First-principles data

MACE-MPA-0 (machine-learned potential) run on Zn3Sb2O8 (space group C2/c) finished: unit cell volume = 802.7 Å³, number of formula units Z = 4, volume per atom = 15.44 Å³
r²SCAN run on RaGeO3 (space group P63/mmc) finished: unit cell volume (Z = 2) = 148.7 Å³
r2SCAN+rVV10 run on Ca3GeSe2S2 (space group Cm) finished: unit cell volume (Z = 2) = 388.5 Å³
r²SCAN run on ZrNiAuIn (space group F-43m) finished: unit cell volume (Z = 4) = 280.3 Å³